Calculated properties

At the r2SCAN+U level, delafossite silver ferrite (R-3m, No. 166) shows a conventional cell volume (hexagonal axes) of 149.9 Å³ and a number of atoms in the cell of 12.
According to PET-OMat-S (machine-learned potential), sodium disulfide (NaS) (Cmce, No. 64) (remark: doubtful: it relaxed to a cell whose proportions differ from the given one's by over 8%) has a conventional cell volume (16 atoms) of 380.4 Å³.
According to HISS, Ta2NbPt3Al6 (Cmmm, No. 65) has a conventional cell volume (24 atoms) of 368.5 Å³.
At the SevenNet-l3i5 (machine-learned potential) level, Cu4CoNiSn2 (Amm2, No. 38) shows a conventional cell volume of 219.4 Å³ and a number of atoms in the cell of 16.
According to r²SCAN, GaRuO4 (I41md, No. 109) has a conventional cell volume (24 atoms) of 247.4 Å³.
According to LDA, chalcopyrite copper gallium selenide has a conventional cell volume (Z = 4) of 337.7 Å³ and a volume per atom of 21.10 Å³.
According to optB88-vdW, Bi2CF2 (P-3m1, No. 164) has a conventional cell volume of 87.79 Å³ and a number of formula units Z of 1.
At the r²SCAN level, SrGaAsO (P63mc, No. 186) shows a conventional cell volume (8 atoms) of 165.9 Å³.
At the PET-OMAD-S+D3(BJ) (machine-learned potential) level, MgCdTe2 (I-42d) shows a conventional cell volume (16 atoms) of 520.1 Å³.
According to PBE, KGeAsCl2 (P-6m2) has a conventional cell volume of 151.4 Å³ and a number of formula units Z of 1.
At the r2SCAN+rVV10 level, beta-rubidium oxalate shows a conventional cell volume of 249.3 Å³, a number of atoms in the cell of 16 and a volume per atom of 15.58 Å³.
According to PBEsol, Rb2ICl (Amm2, No. 38) has a conventional cell volume of 996.4 Å³ and a number of atoms in the cell of 24.
According to PBE, Nd10OSe14 (I41/acd, No. 142) has a conventional cell volume (200 atoms) of 5176 Å³.
At the r²SCAN level, HfZrNb2Ge (I4/mmm, No. 139) shows a conventional cell volume of 382.6 Å³ and a number of atoms in the cell of 20.
At the r²SCAN level, DyBeSi (P63/mmc) shows a conventional cell volume (6 atoms) of 104.2 Å³.
According to PBE+D3, Al3P2As (Imm2) has a conventional cell volume (Z = 2) of 255.9 Å³.
At the r²SCAN level, calcia (CaO) (P63/mmc, No. 194) shows a conventional cell volume of 54.96 Å³ and a number of formula units Z of 2.
According to r2SCAN+rVV10, Cs2NaAgCl6 (Fm-3m, No. 225) has a conventional cell volume (Z = 4) of 1121 Å³.
According to r²SCAN, HfNi6Pd4ZnAl8 (I-4, No. 82) has a conventional cell volume of 528.4 Å³ and a number of atoms in the cell of 40.
At the r²SCAN level, Li4SrP3 (P4/mmm, No. 123) shows a conventional cell volume (Z = 1) of 143.8 Å³.
At the PET-OMat-S+D3(BJ) (machine-learned potential) level, In3GaSe4 (Pm, No. 6) shows a conventional cell volume of 449.2 Å³ and a number of formula units Z of 2.
According to rMS-RPBEl, Ba4Mg3Al (P4/mmm, No. 123) has a conventional cell volume of 327.9 Å³ and a number of atoms in the cell of 8.
According to r²SCAN, Na2LiS3 (Cm, No. 8) has a conventional cell volume (24 atoms) of 529.7 Å³.
At the r²SCAN level, WMoRuCo3 (R3m, No. 160) shows a conventional cell volume (hexagonal axes) of 232.2 Å³ and a number of formula units Z of 3.
According to PET-OMAD-S (machine-learned potential), Ge3Si (P-6m2, No. 187) has a conventional cell volume (8 atoms) of 175.9 Å³.
According to HSE06, iron(II) selenate (FeSeO4) (Pmn21, No. 31) (remark: not the ground state) has a conventional cell volume (12 atoms) of 148.0 Å³.
At the PBEsol level, VGa2 (P6/mmm, No. 191) shows a conventional cell volume (Z = 1) of 42.37 Å³ and a volume per atom of 14.12 Å³.
According to r²SCAN, Co15RuAl15B (Cm) has a conventional cell volume of 718.7 Å³ and a number of formula units Z of 2.
At the PBEsol level, FeSbAs (Pmn21, No. 31) shows a conventional cell volume of 101.8 Å³, a number of atoms in the cell of 6 and a volume per atom of 16.97 Å³.
According to HSE06, CsK2Ag3C6 (C2/m) has a conventional cell volume of 651.9 Å³, a number of atoms in the cell of 24 and a volume per atom of 27.16 Å³.
At the r²SCAN level, BaAg6Se4 (P-6m2, No. 187) shows a conventional cell volume (11 atoms) of 245.0 Å³ and a volume per atom of 22.27 Å³.
According to HSE06, Nb3Mn2Pd (P4/mmm, No. 123) has a conventional cell volume of 89.42 Å³ and a number of atoms in the cell of 6.